Simulation summary

Formula & Space group & Theory & Remark & Result \\
\hline
L10 FeNi & P4/mmm & PBE & - & volume of the unit cell 22.92 Å³; number of formula units Z 1 \\
TiMn2Co4Sb3 & P3m1 & r2SCAN & - & volume of the unit cell (10 atoms) 152.3 Å³ \\
rhombohedral In5Ga2N7 & R3m & r2SCAN & - & volume of the unit cell (hexagonal axes, Z = 3) 604.3 Å³; volume per atom 14.39 Å³ \\
KRbF4 & Cmmm & PET-MAD-S 1.6 (machine-learned potential) & - & volume of the unit cell 214.0 Å³; number of formula units Z 2 \\
trigonal TaBrCl & P3m1 & LDA & doubtful: the cells may be in different spin or electronic states, so their differences needn't come from the stated change & volume of the unit cell 58.13 Å³; number of atoms in the cell 3 \\
tetragonal Mn2Cu2N & P4/mmm & PET-OMat-S (machine-learned potential) & - & volume of the unit cell (5 atoms) 58.93 Å³; volume per atom 11.79 Å³ \\
orthorhombic Sr2Ag2AsSb & Amm2 & MACE-MPA-0 (machine-learned potential) & - & volume of the unit cell 324.5 Å³; number of formula units Z 2 \\
RbKCdSn & Amm2 & PBEsol & - & volume of the unit cell 614.5 Å³; number of formula units Z 4 \\
tetragonal AgNbO3 & P4mm & AM05 & - & volume of the unit cell (Z = 1) 62.55 Å³ \\
orthorhombic CoInSn & Pnma & r2SCAN & - & volume of the unit cell (Z = 4) 232.3 Å³ \\
triclinic C8H5ClP4 & P-1 & r²SCAN+D3(BJ) & - & volume of the unit cell (36 atoms) 494.5 Å³ \\
tetragonal InGaAl2N4 & I-4 & PET-OMAD-S (machine-learned potential) & - & volume of the unit cell 189.1 Å³; number of formula units Z 2; volume per atom 11.82 Å³ \\
NaMgRhF6 & P-31c & r2SCAN & - & volume of the unit cell (18 atoms) 228.2 Å³ \\
hexagonal ordered Na0.5Li0.5Se & P-6m2 & BEEF-vdW & - & volume of the unit cell 94.70 Å³; number of atoms in the cell 4 \\
tetragonal YB2C2 & P4/mbm & TPSS & - & volume of the unit cell 101.6 Å³; number of formula units Z 2 \\
hexagonal Ru3Ir & P-6m2 & LDA & - & volume of the unit cell (4 atoms) 52.82 Å³ \\
ScSb5Te9 & P3m1 & r²SCAN+D3(BJ) & - & volume of the unit cell 484.0 Å³; number of atoms in the cell 15; volume per atom 32.27 Å³ \\
monoclinic ordered Ta0.5Nb0.5P & Pc & PET-MAD-S 1.6+D3(BJ) (machine-learned potential) & - & volume of the unit cell 124.6 Å³; number of atoms in the cell 8 \\
K2Ag2ThS4 & C2/m & SevenNet-0 (machine-learned potential) & - & volume of the unit cell (Z = 2) 464.4 Å³ \\
trigonal CaRh2As2 & P3221 & PBEsol & - & volume of the unit cell (15 atoms) 288.6 Å³ \\
hexagonal ScTeH & P-6m2 & r2SCAN & - & volume of the unit cell (Z = 1) 50.28 Å³ \\
monoclinic MnOCl2·2H2O & C2/m & r²SCAN+rVV10 & - & volume of the unit cell (20 atoms) 222.0 Å³ \\
CaWO4 & I41/a & PET-OMat-S (machine-learned potential) & - & volume of the unit cell (24 atoms) 325.6 Å³ \\
tetragonal ordered Cd0.2Hg0.8Te & I-4m2 & SevenNet-0+D3(BJ) (machine-learned potential) & - & volume of the unit cell (20 atoms) 703.3 Å³ \\